First-principles data

| formula | space group | functional | remark | result |
|---|---|---|---|---|
| Sr-Cu-Bi compound SrCuBi | P-6m2 | DFT (r2SCAN) | - | unit cell volume 84.23 Å³; number of formula units Z 1; volume per atom 28.08 Å³ |
| SrCu2Si2 (strontium copper silicide) | I4/mmm | DFT (r2SCAN) | - | conventional cell volume 172.2 Å³; number of atoms in the cell 10; volume per atom 17.22 Å³ |
| Ag2Au2TeSe | Amm2 | PW91 | doubtful: it relaxed to a cell whose proportions differ from the given one's by over 8% | unit-cell volume 301.5 Å³; number of atoms in the cell 12 |
| Nb-Mo-Ag-Al compound Nb3Mo3AgAl | R3 | BEEF-vdW | - | conventional cell volume (hexagonal axes) 403.6 Å³; number of atoms in the cell 24 |
| W2CuCS2 | P3m1 | hybrid DFT (HSE06) | - | unit cell volume 85.46 Å³; number of atoms in the cell 6 |
| K2TlNbBr8 (potassium thallium niobium bromide) | P-1 | r2SCAN+rVV10 | - | conventional cell volume 397.0 Å³; number of atoms in the cell 12 |
| theta-Ga2Cu | P4/mmm | PW91 | - | cell volume (Z = 1) 52.20 Å³ |
| HgTe | F-43m | DFT (r2SCAN) | - | volume of the conventional unit cell 283.4 Å³; number of formula units Z 4; volume per atom 35.42 Å³ |
| BiPo2Te2 | R-3m | rev-vdW-DF2 | - | unit-cell volume (hexagonal axes) 525.8 Å³; number of formula units Z 3 |
| C12H10CdCl2N2O6 | P2_1/c | r2SCAN+rVV10 | - | unit cell volume 737.9 Å³; number of formula units Z 2; volume per atom 11.18 Å³ |
| BaRhBiO6 | P312 | SevenNet-l3i5 (machine-learned potential) | - | unit cell volume 151.8 Å³; number of formula units Z 1; volume per atom 16.87 Å³ |
| GeTe | Cmcm | r2SCAN+rVV10 | - | volume of the unit cell 246.6 Å³; number of formula units Z 4 |
| Ag-Zn compound AgZn | P4/mmm | PBE+D3(BJ) | - | volume of the conventional unit cell 30.52 Å³; number of formula units Z 1; volume per atom 15.26 Å³ |
| ZnSiPBi | R3m | AM05 | - | unit cell volume (hexagonal axes, 12 atoms) 294.5 Å³ |
| La16Ni7SnIr8O48 | P-1 | r2SCAN+U | - | unit cell volume 1003 Å³; number of atoms in the cell 80; volume per atom 12.54 Å³ |
| SrGe2Br6 | R3 | optB88-vdW | - | unit cell volume (hexagonal axes, Z = 3) 900.7 Å³ |
| LaCuSnS3 (lanthanum copper tin sulfide) | P2_1/m | DFT (PBEsol) | - | volume of the unit cell 273.3 Å³; number of atoms in the cell 12 |
| HgFe2NbO6 (mercury iron niobium oxide) | P-1 | r2SCAN+U | - | unit cell volume (20 atoms) 335.6 Å³ |
| C9H11CdCl2NO6 | P-1 | r2SCAN+rVV10 | - | unit cell volume 636.6 Å³; number of formula units Z 2 |
| Tl4Mg3F10 (thallium magnesium fluoride) | I4/mmm | DFT (r2SCAN) | - | unit cell volume (Z = 2) 500.8 Å³ |
| LiZn2GaSe4 (lithium zinc gallium selenide) | I-42m | hybrid DFT (HSE06) | - | unit cell volume (16 atoms) 370.1 Å³ |
| Ni-Au-In compound Ni2AuIn | P4/mmm | SCAN+rVV10 | - | volume of the conventional unit cell (4 atoms) 55.82 Å³ |
| L12 Zr3Al | - | AM05 | - | cell volume V (4 atoms) 81.31 Å³ |
| CsSmCdSe3 (cesium samarium cadmium selenide) | Cmcm | DFT (PBE) | - | unit cell volume (24 atoms) 811.0 Å³; volume per atom 33.79 Å³ |
| LuTaO4 (lutetium tantalum oxide) | Cmmm | MACE-MPA-0 (machine-learned potential) | - | unit cell volume 155.4 Å³; number of formula units Z 2 |
| Y5Ni2Bi | I4/mcm | r2SCAN+rVV10 | - | unit cell volume (32 atoms) 790.4 Å³ |
| Pd4GeSi3 | Pm | DFT (PBE) | - | unit cell volume 123.5 Å³; number of formula units Z 1 |
| SrMo2Cr2O9 (strontium molybdenum chromium oxide) | I4/mmm | PBE+U | - | unit cell volume (28 atoms) 395.9 Å³ |
| Tl3Mn5O14 (thallium manganese oxide) | R-3m | r2SCAN+U | - | unit-cell volume (hexagonal axes, Z = 3) 708.2 Å³ |
| Cs4AuCuAs2 | C2/m | DFT (r2SCAN) | - | unit cell volume 573.6 Å³; number of formula units Z 2 |
| MgAl2Te2Se2 | R-3m | r2SCAN+rVV10 | - | cell volume (hexagonal axes) 582.5 Å³; number of atoms in the cell 21 |
| W-Ti-Cr compound W2TiCr3 | Amm2 | MACE-MPA-0 (machine-learned potential) | - | conventional cell volume (12 atoms) 166.8 Å³ |